Computed values

When tetragonal W₃Ti₂ (I4/mmm) is calculated with PBEsol, the volume of the unit cell is 158.2 Å³ and the number of atoms in the cell is 10.